According to LDA, PbZn3S2Se2 in Pm has a softest optical mode frequency at q = 0 (negative if unstable) of 31.02 cm⁻¹.